Within r²SCAN, Pt3Co/SiO2 (remark: a learned potential made the glass) is found to have an effective work function of the metal on the dielectric of 5.075 eV, a vacuum work function of the separated metal slab of 5.374 eV and a work of separation W_sep without relaxation of 0.373 J/m2.